DFT results

Formula & Symmetry & Case & Method & Change of ¹⁹F's shielding with volume [ppm per %] & Largest span of ¹⁹F's shielding [ppm] \\
\hline
F$_3$La & P6$_3$/mmc & element: F & r2SCAN-L & 0.22 & 160 \\